With r2SCAN+rVV10, we obtain for Ac₂Ni₂I [P-6m2, hexagonal] a unit cell volume of 140.1 Å³ and a number of formula units Z of 1.

Calculations on AgPd₂SnSe₄ [P-3m1, trigonal] with r2SCAN yield a unit cell volume (Z = 1) of 167.6 Å³.

Calculations on TaNb₂Ru₂N₅ [P3m1, trigonal] with r2SCAN yield a unit cell volume (Z = 1) of 106.2 Å³.

Calculations on VWC₂ [Imm2, orthorhombic] with PET-OMat-S (machine-learned potential) yield a unit cell volume (Z = 2) of 79.11 Å³ and a volume per atom of 9.888 Å³.